Computed values

| Crystal | Space group | Case | Method | Remark | Result |
|---|---|---|---|---|---|
| LuTiZr6 | P-6m2 | - | GGA-PBEsol | - | mean density of states in a window of roughly ±0.2 eV centred on EF 0.788 states/eV per atom |
| zinc-blende AlSb | - | conduction-band electrons | HSE06 + SOC | - | thermoelectric power (TEP) at 900 K with doping of 1e+18 per cubic centimetre -687 μV K⁻¹; thermoelectric power (TEP) at 900 K with doping of 1e+19 per cubic centimetre -490 μV K⁻¹; thermoelectric power (TEP) at 900 K with doping of 1e+20 per cubic centimetre -297 μV K⁻¹; thermoelectric power (TEP) at 900 K with doping of 1e+21 per cubic centimetre -142 μV K⁻¹ |
| MgCu5 | F-43m | neutral Cu vacancy (6-fold site), 48-atom cell, Cu-rich | r2SCAN+D4 | - | formation energy E_f 0.97 eV |
| Nb4SiSb2 | I4/mcm | - | r²SCAN | - | single-crystal elastic constant C11 208 GPa; single-crystal elastic constant C12 80.2 GPa; single-crystal elastic constant C13 76.8 GPa; single-crystal elastic constant C33 308 GPa; single-crystal elastic constant C44 81.8 GPa; single-crystal elastic constant C66 86.2 GPa |
| Pb3Mn2Se2Te3 | R3m, no. 160 | - | GGA-PBEsol | not the ground state | wavenumber of the lowest-lying optical phonon at the Brillouin zone centre (negative if imaginary) 35.44 cm^-1 |
| SbGa5N5As | P3m1, no. 156 | - | HSE | - | calculated Eg 0.00 eV |
| C18H17N3O | P21 | - | r2SCAN+rVV10 | - | E_hull 168 meV per atom; atomization energy per atom 5.10 eV per atom; mass density 1.37 g/cm³ |
| AuK5PoO2 | P4/mmm, no. 123 | - | r2SCAN+rVV10 | - | shortest Au–O bond length 2.00 Å; shortest K–O bond length 2.61 Å; shortest K–Po bond length 3.64 Å |
| ZnCu4Pd | C2/m, no. 12 | - | r²SCAN | - | V/N 12.4 Å³ per atom |
| SnSi4 | C2/m, no. 12 | - | GGA-PBEsol | without LO-TO splitting | maximum zone-center phonon frequency (no LO-TO splitting) 488 cm^-1 |
| CeSrAsP | R3m, no. 160 | - | r2SCAN+rVV10 | - | V/N 27.4 Å³ per atom |
| ScTaN2 | P63/mmc | - | HSE06 + SOC | - | conduction-band effective mass 0.35 m_e |
| CuRbO2 | Cmcm, no. 63 | - | r²SCAN | - | B0 38 GPa |
| Fe3AlC | R-3m | - | r²SCAN | - | maximum atomic magnetic moment μ_max 2.13 μ_B; μ_0M_s 0.00 T; absolute spin polarisation at the Fermi level 0.00 %; E(lowest non-FM order) − E(FM) -82 meV per magnetic atom |
| YBa2HO3 | P4/nmm, no. 129 | - | r2SCAN shifted to the HSE06 gap | - | refractive index extrapolated to infinite wavelength 1.91; clamped-ion dielectric permittivity ε(∞) 3.64; optical constant n at 589 nm 1.95; long-wavelength Δn 0.034; birefringence (λ = 589 nm) 0.036; Abbe value 30 |
| Cu2SiO3 | Imm2, no. 44 | - | r2SCAN + SOC | The undoped crystal's own electrons and holes change the coefficient by 10 μV/K or more up to 10¹⁸ per cm³ at 600 K and up to 10¹⁹ at 900 K, and the second set's often at heavier doping and lower temperature too. Those values, of which some even have their sign reversed, hang on the gap, and on giving electrons and holes the same relaxation time. r2SCAN usually makes a gap too narrow. HSE06 gives these bands a gap of 2.34 eV; The holes are so heavy that they may hop rather than move in bands, which the calculation assumes | Seebeck coefficient S of the undoped material at 600 K -676 μV K⁻¹; Seebeck coefficient S of the undoped material at 900 K -474 μV K⁻¹ |
| hexagonal La2O3 | P-3m1 | Ge on La's site next to a vacancy of O | HSE | shallow levels aren't counted | maximum stable charge 3 e; min. stable charge state -3 e |
| Cu6NiSc2 | C2/m, no. 12 | - | r²SCAN | - | N(EF) 0.38 per eV per atom |
| Pm-3n Mo3Ge(100) on P2/c ScNbO4(010) | - | - | r2SCAN+rVV10 | this method failed a lab check: work of separation | ideal work of separation 1.54 J m⁻² |
| ScBa3Te5 | P6_3/mcm, no. 193 | - | r2SCAN+rVV10 | - | density of states at the Fermi level with spin-orbit coupling 0.15 per eV per atom |
| ScRb2SbS4 | P2/m, no. 10 | - | LDA | - | V/N 24.2 Å³ per atom |
| MgMnSe2 | P-4m2 | - | r2SCAN+rVV10 | - | phonon free energy Fph(50 K) 31 meV per atom; phonon free energy Fph(100 K) 27 meV per atom; phonon free energy Fph(200 K) 6 meV per atom; phonon free energy Fph(298 K) -25 meV per atom; phonon free energy Fph(600 K) -163 meV per atom; phonon free energy Fph(1000 K) -405 meV per atom |
| NbYO4 | I4_1/amd, no. 141 | cell parameters taken from YVO4 | GGA-PBEsol | - | wavenumber of the lowest-lying optical phonon at the Brillouin zone centre (negative if imaginary) -92.54 cm^-1; relative permittivity εr (electronic contribution, averaged over directions) 4.215; direction-averaged n(0) 2.053; Δn (ne − no) 0.149 |
| Mn3Nd2Sb4S12(-1 3 1) surface | P-1, no. 2 | terminated by S over NdSb, from the bulk band edges | r²SCAN | 4f levels left out | surface electron affinity 3.47 eV |